Calculations on the 189Os Mössbauer spectrum of La6Os2PtBr3 (C2/m, No. 12) with r2SCAN+rVV10 yield an isomer shift against a source of ¹⁸⁹Ir (Os) of -3.26 mm/s.

Calculations on the 189Os Mössbauer spectrum of NaAc2OsO6 (P21/c, No. 14) with r²SCAN yield an isomer shift against a source of ¹⁸⁹Ir (Os) of -0.16 mm/s.

With r2SCAN+rVV10, we obtain for the 189Os Mössbauer spectrum of OsCl2F2 (Cmmm, No. 65) an isomer shift against a source of ¹⁸⁹Ir (Os) of 0.74 mm/s.

With r²SCAN, we obtain for the 189Os Mössbauer spectrum of Pa2Os3Si (R-3m, No. 166) an isomer shift against a source of ¹⁸⁹Ir (Os) of -0.66 mm/s.

With r²SCAN, we obtain for the 189Os Mössbauer spectrum of ZrTaOs (Imma) an isomer shift against a source of ¹⁸⁹Ir (Os) of -1.41 mm/s.

Calculations on the 189Os Mössbauer spectrum of Os2B3 (P63/mmc, No. 194) with r²SCAN yield an isomer shift against a source of ¹⁸⁹Ir (Os) of 0.34 mm/s.

With r²SCAN, we obtain for the 189Os Mössbauer spectrum of LiMg4Os2H13 (P63/mmc, No. 194) an isomer shift against a source of ¹⁸⁹Ir (Os) of 0.02 mm/s.

With r²SCAN, we obtain for the 189Os Mössbauer spectrum of Sr4FeOsO8 (Cmmm) an isomer shift against a source of ¹⁸⁹Ir (Os) of -0.20 mm/s.

With r²SCAN, we obtain for the 189Os Mössbauer spectrum of Pr3Os4Ge13 (Pm-3n) an isomer shift against a source of ¹⁸⁹Ir (Os) of 0.40 mm/s.